Simulation summary

Compound  Symmetry  Functional  Result
Sr3BiGaHf4Ge3O20  C2  HSE06 hybrid DFT  calculated electronic band gap 5.10 eV
CsSbCl6  C2/c  r2SCAN+rVV10  effective mass of holes in a direction inclined at 17° to [101] 3.8 m_e; effective hole mass parallel to b 11 m_e; effective mass of holes in a direction inclined at 17° to [10−1] 12 m_e